Computed values

With HSE06 with spin–orbit coupling, we obtain for the InAs1−xPx (x = 0.375)/InxGa1−xAs (x = 0.5625) heterojunction, strained to InP (001) a conduction band offset of In0.5625Ga0.4375As with respect to InAs0.625P0.375 of -0.033 eV, a valence band offset of InAs0.625P0.375 with respect to In0.5625Ga0.4375As of -0.063 eV, a theoretical band gap of InAs0.625P0.375 of 0.697 eV and a theoretical band gap of In0.5625Ga0.4375As of 0.601 eV.
With HSE06 with spin–orbit coupling, we obtain for In0.5Ga0.5P/In0.1875Al0.75Ga0.0625As0.5625P0.4375 on GaAs(001) a conduction band offset of In0.1875Al0.75Ga0.0625As0.5625P0.4375 with respect to In0.5Ga0.5P of -0.0610 eV, a valence band offset of In0.5Ga0.5P with respect to In0.1875Al0.75Ga0.0625As0.5625P0.4375 of 0.109 eV, a theoretical band gap of In0.5Ga0.5P of 1.94 eV and a theoretical band gap of In0.1875Al0.75Ga0.0625As0.5625P0.4375 of 1.99 eV.
With HSE06 with spin–orbit coupling, we obtain for the Al0.625Ga0.375As0.8125P0.1875/In0.3125Al0.6875As0.5P0.5 heterojunction, strained to GaAs (001) a conduction band offset of In0.3125Al0.6875As0.5P0.5 with respect to Al0.625Ga0.375As0.8125P0.1875 of -0.056 eV, a valence band offset of Al0.625Ga0.375As0.8125P0.1875 with respect to In0.3125Al0.6875As0.5P0.5 of 0.116 eV, a theoretical band gap of Al0.625Ga0.375As0.8125P0.1875 of 1.923 eV and a theoretical band gap of In0.3125Al0.6875As0.5P0.5 of 1.983 eV.
With HSE06 with spin–orbit coupling, we obtain for the HgxMg1−xTe (x = 0.375)/CdxMg1−xTe (x = 0.6875) heterojunction, strained to Hg0.375Mg0.625Te (001) a conduction band offset of Cd0.6875Mg0.3125Te with respect to Hg0.375Mg0.625Te of 0.280 eV, a valence band offset of Hg0.375Mg0.625Te with respect to Cd0.6875Mg0.3125Te of 0.009 eV, a theoretical band gap of Hg0.375Mg0.625Te of 1.455 eV and a theoretical band gap of Cd0.6875Mg0.3125Te of 1.744 eV.
With HSE06 with spin–orbit coupling, we obtain for the AlxGa1−xAs (x = 0.4375)/In0.0625Ga0.9375As0.8125P0.1875 heterojunction, strained to Al0.9375Ga0.0625As (001) a conduction band offset of In0.0625Ga0.9375As0.8125P0.1875 with respect to Al0.4375Ga0.5625As of -0.339 eV, a valence band offset of Al0.4375Ga0.5625As with respect to In0.0625Ga0.9375As0.8125P0.1875 of -0.193 eV, a theoretical band gap of Al0.4375Ga0.5625As of 1.892 eV and a theoretical band gap of In0.0625Ga0.9375As0.8125P0.1875 of 1.360 eV.
Calculations on the In0.0625Al0.125Ga0.8125N/InxAl1−xN (x = 0.1875) heterojunction, strained to GaN (0001) with HSE06 with spin–orbit coupling yield a conduction band offset of In0.1875Al0.8125N with respect to In0.0625Al0.125Ga0.8125N of 0.357 eV, a theoretical band gap of In0.0625Al0.125Ga0.8125N of 3.163 eV and a theoretical band gap of In0.1875Al0.8125N of 3.668 eV.
Calculations on the Ge/Si0.46875Ge0.4375Sn0.09375 heterojunction, strained to Ge (001) with HSE06 with spin–orbit coupling yield a conduction band offset of Si0.46875Ge0.4375Sn0.09375 with respect to Ge of -0.139 eV, a valence band offset of Ge with respect to Si0.46875Ge0.4375Sn0.09375 of 0.212 eV, a theoretical band gap of Ge of 0.716 eV and a theoretical band gap of Si0.46875Ge0.4375Sn0.09375 of 0.788 eV.
Calculations on the InSb/AlSb heterojunction, strained to In0.375Al0.625Sb (001) with HSE06 with spin–orbit coupling yield a conduction band offset of AlSb with respect to InSb of 0.644 eV, a valence band offset of InSb with respect to AlSb of 0.519 eV, a theoretical band gap of InSb of 0.117 eV and a theoretical band gap of AlSb of 1.28 eV.
With HSE06 with spin–orbit coupling, we obtain for the In0.125Al0.25Ga0.625Sb/InAs1−xSbx (x = 0.25) heterojunction, strained to GaSb (001) a conduction band offset of InAs0.75Sb0.25 with respect to In0.125Al0.25Ga0.625Sb of -1.033 eV, a valence band offset of In0.125Al0.25Ga0.625Sb with respect to InAs0.75Sb0.25 of 0.271 eV, a theoretical band gap of In0.125Al0.25Ga0.625Sb of 0.821 eV and a theoretical band gap of InAs0.75Sb0.25 of 0.059 eV.
With HSE06 with spin–orbit coupling, we obtain for the AlAs/AlxGa1−xAs (x = 0.125) heterojunction, strained to GaAs (110) a conduction band offset of Al0.125Ga0.875As with respect to AlAs of -0.020 eV, a valence band offset of AlAs with respect to Al0.125Ga0.875As of -0.508 eV, a theoretical band gap of AlAs of 1.969 eV and a theoretical band gap of Al0.125Ga0.875As of 1.441 eV.
With HSE06 with spin–orbit coupling, we obtain for the Si1−xSnx (x = 0.125)/Ge heterojunction, strained to Ge (001) a conduction band offset of Ge with respect to Si0.875Sn0.125 of 0.484 eV and a theoretical band gap of Ge of 0.716 eV.
With HSE06 with spin–orbit coupling, we obtain for Al0.25Ga0.75P/GaP on GaP(001) a conduction band offset of GaP with respect to Al0.25Ga0.75P of 0.139 eV, a valence band offset of Al0.25Ga0.75P with respect to GaP of -0.147 eV, a theoretical band gap of Al0.25Ga0.75P of 2.226 eV and a theoretical band gap of GaP of 2.218 eV.
Calculations on the AlxGa1−xN (x = 0.75)/InxAl1−xN (x = 0.375) heterojunction, strained to GaN (0001) with HSE06 with spin–orbit coupling yield a conduction band offset of In0.375Al0.625N with respect to Al0.75Ga0.25N of -1.32 eV and a theoretical band gap of Al0.75Ga0.25N of 4.54 eV.
Calculations on ZnSe0.75Te0.25/InP on InP(110) with HSE06 with spin–orbit coupling (remark: this method failed a lab check: barrier for electrons) yield a conduction band offset of InP with respect to ZnSe0.75Te0.25 of -0.270 eV.
With HSE06 with spin–orbit coupling, we obtain for the In0.5625Ga0.4375As0.875Sb0.125/In0.375Al0.625As0.5625Sb0.4375 heterojunction, strained to InP (001) a conduction band offset of In0.375Al0.625As0.5625Sb0.4375 with respect to In0.5625Ga0.4375As0.875Sb0.125 of 0.897 eV, a valence band offset of In0.5625Ga0.4375As0.875Sb0.125 with respect to In0.375Al0.625As0.5625Sb0.4375 of -0.037 eV, a theoretical band gap of In0.5625Ga0.4375As0.875Sb0.125 of 0.411 eV and a theoretical band gap of In0.375Al0.625As0.5625Sb0.4375 of 1.271 eV.
Calculations on the β-Al1.25In0.5Ga0.25O3/β-AlInxGa1−xO3 (x = 0.25) heterojunction, strained to β-Ga2O3 (−201) with a dielectric-dependent hybrid with spin–orbit coupling yield a conduction band offset of β-AlIn0.25Ga0.75O3 with respect to β-Al1.25In0.5Ga0.25O3 of -0.016 eV, a theoretical band gap of β-Al1.25In0.5Ga0.25O3 of 5.586 eV and a theoretical band gap of β-AlIn0.25Ga0.75O3 of 5.746 eV.